{"formula": "quadruple perovskite Cu3NaO12V4", "xc": "PBEsol+DMFT at 600 K, paramagnetic", "DMFT quasiparticle mass enhancement m*/mb": 2.9, "DMFT Sommerfeld coefficient Cel/T per formula unit [mJ/(mol K²)]": 89.1, "largest instantaneous local magnetic moment along one axis from DMFT [μ_B]": 1.54, "max. long-lived local moment mz (DMFT, PM phase) [μ_B]": 0.6, "theoretical paramagnetic-phase band gap from dynamical mean-field theory [eV]": 0.0}
{"formula": "Ba2LaTi2O7", "sg": "I4/mmm", "xc": "PBEsol+DMFT at 600 K, paramagnetic", "DMFT quasiparticle mass enhancement m*/mb": 1.5, "DMFT Sommerfeld coefficient Cel/T per formula unit [mJ/(mol K²)]": 17.4, "largest instantaneous local magnetic moment along one axis from DMFT [μ_B]": 1.25, "max. long-lived local moment mz (DMFT, PM phase) [μ_B]": 0.2, "theoretical paramagnetic-phase band gap from dynamical mean-field theory [eV]": 0.0}
{"formula": "Cu3O5Sr2", "sg": "Cmmm, #65", "case": "double counting: fixed, kelvin: 600", "xc": "PBEsol+DMFT at 600 K with a fixed double counting, paramagnetic", "DMFT quasiparticle mass enhancement m*/mb": 3.3, "DMFT Sommerfeld coefficient Cel/T per formula unit [mJ/(mol K²)]": 32.4, "max. long-lived local moment mz (DMFT, PM phase) [μ_B]": 0.5, "largest instantaneous local magnetic moment along one axis from DMFT [μ_B]": 0.85}
{"formula": "NaNi2O4", "sg": "P2/m", "xc": "PBEsol+DMFT at 600 K, paramagnetic", "DMFT quasiparticle mass enhancement m*/mb": 3.4, "DMFT Sommerfeld coefficient Cel/T per formula unit [mJ/(mol K²)]": 36.0, "largest instantaneous local magnetic moment along one axis from DMFT [μ_B]": 1.37, "max. long-lived local moment mz (DMFT, PM phase) [μ_B]": 1.0, "theoretical paramagnetic-phase band gap from dynamical mean-field theory [eV]": 0.0}
{"formula": "Na3Sb2Ti", "sg": "Ibam, #72", "case": "double counting: fixed, kelvin: 600", "xc": "PBEsol+DMFT at 600 K with a fixed double counting, paramagnetic", "DMFT quasiparticle mass enhancement m*/mb": 2.2, "DMFT Sommerfeld coefficient Cel/T per formula unit [mJ/(mol K²)]": 22.4, "max. long-lived local moment mz (DMFT, PM phase) [μ_B]": 0.8, "largest instantaneous local magnetic moment along one axis from DMFT [μ_B]": 1.72}